Within r2SCAN, Ti10Ga6C in P-31m is found to have an average Bader charge of Ti of 1.19 e, an average Bader charge of Ga of -1.63 e and an average Bader charge of C of -2.15 e.
Within r2SCAN, rhombohedral Au2GaGe in R3m is found to have an average Bader charge of Au of -0.58 e, an average Bader charge of Ga of 0.70 e and an average Bader charge of Ge of 0.46 e.
Within r2SCAN, cubic Ca12Pd6Bi in Im-3 is found to have an average Bader charge of Ca of 1.24 e, an average Bader charge of Pd of -1.98 e and an average Bader charge of Bi of -2.38 e.
Within r2SCAN, monoclinic Na3Ag2Sn4 in C2/m is found to have an average Bader charge of Na of 0.83 e, an average Bader charge of Ag of -0.50 e and an average Bader charge of Sn of -0.37 e.
Within r2SCAN, monoclinic La2Au2Zn in C2/m is found to have an average Bader charge of La of 1.46 e, an average Bader charge of Au of -1.41 e and an average Bader charge of Zn of -0.12 e.
Within r2SCAN, V2Ru3Si in Cmmm is found to have an average Bader charge of V of 1.14 e, an average Bader charge of Ru of -0.93 e and an average Bader charge of Si of 0.53 e.
Within r2SCAN+rVV10, monoclinic PbSCl in C2/m is found to have an average Bader charge of Pb of 1.22 e, an average Bader charge of S of -0.51 e and an average Bader charge of Cl of -0.70 e.
Within r2SCAN+rVV10, PON9 in P21/c is found to have an average Bader charge of P of 3.66 e, an average Bader charge of O of -1.49 e and an average Bader charge of N of -0.24 e.
tetragonal La2ScPt3Sn4 in P-4m2 was studied in r2SCAN, where its average Bader charge of La equals 1.60 e, its average Bader charge of Sc equals 1.51 e, its average Bader charge of Pt equals -1.51 e and its average Bader charge of Sn equals -0.05 e.
monoclinic Y3Zn4Ga2 in C2/m was studied in r2SCAN, where its average Bader charge of Y equals 1.63 e, its average Bader charge of Zn equals -0.70 e and its average Bader charge of Ga equals -1.04 e.
monoclinic Fe8Co2Rh in C2/m was studied in r2SCAN, where its average Bader charge of Fe equals 0.15 e, its average Bader charge of Co equals -0.20 e and its average Bader charge of Rh equals -0.79 e.
tetragonal La2Fe3CoSi4 in P-4m2 was studied in r2SCAN, where its average Bader charge of La equals 1.50 e, its average Bader charge of Fe equals -0.07 e, its average Bader charge of Co equals -0.40 e and its average Bader charge of Si equals -0.60 e.
Within r2SCAN+rVV10, K5CuO2Se in P4/mmm is found to have an average Bader charge of K of 0.78 e, an average Bader charge of Cu of 0.28 e, an average Bader charge of O of -1.34 e and an average Bader charge of Se of -1.53 e.
Sr2Pd4Ga3Sn in P-4m2 was studied in r2SCAN, where its average Bader charge of Sr equals 1.42 e, its average Bader charge of Pd equals -0.90 e, its average Bader charge of Ga equals 0.19 e and its average Bader charge of Sn equals 0.18 e.
triclinic C14H12F12I2N2 in P-1 was studied in r2SCAN+rVV10, where its average Bader charge of C equals 0.69 e, its average Bader charge of H equals 0.04 e, its average Bader charge of N equals -1.34 e, its average Bader charge of I equals 0.24 e and its average Bader charge of F equals -0.67 e.
monoclinic CsAg3S2 in C2/m was studied in r2SCAN, where its average Bader charge of Cs equals 0.80 e, its average Bader charge of Ag equals 0.31 e and its average Bader charge of S equals -0.87 e.
triclinic C16H13BrN2O2 in P-1 was studied in r2SCAN+rVV10, where its average Bader charge of C equals 0.26 e, its average Bader charge of H equals 0.07 e, its average Bader charge of O equals -1.23 e, its average Bader charge of N equals -1.30 e and its average Bader charge of Br equals -0.06 e.
Within r2SCAN+rVV10, orthorhombic C7H8Br2Pd in Pnma is found to have an average Bader charge of Pd of 0.57 e, an average Bader charge of C of -0.05 e, an average Bader charge of H of 0.10 e and an average Bader charge of Br of -0.49 e.
Sr2CuTeO6 in I4/m was studied in r2SCAN, where its average Bader charge of Sr equals 1.64 e, its average Bader charge of Cu equals 1.28 e, its average Bader charge of Te equals 3.37 e and its average Bader charge of O equals -1.32 e.
Within r2SCAN, rhombohedral Ga6Ge5 in R-3c is found to have an average Bader charge of Ga of 0.34 e and an average Bader charge of Ge of -0.40 e.
Within r2SCAN, Ta5Sb in Cmmm is found to have an average Bader charge of Ta of 0.20 e and an average Bader charge of Sb of -0.99 e.
tetragonal Mo3NiRh4 in I4/mmm was studied in r2SCAN, where its average Bader charge of Mo equals 0.77 e, its average Bader charge of Ni equals -0.07 e and its average Bader charge of Rh equals -0.56 e.
monoclinic CaMnF5 in C2/c was studied in r2SCAN+U, where its average Bader charge of Ca equals 1.72 e, its average Bader charge of Mn equals 2.07 e and its average Bader charge of F equals -0.76 e.
Within r2SCAN+U, trigonal RbNiAsF6 in P3 is found to have an average Bader charge of Rb of 0.93 e, an average Bader charge of Ni of 1.48 e, an average Bader charge of As of 2.05 e and an average Bader charge of F of -0.74 e.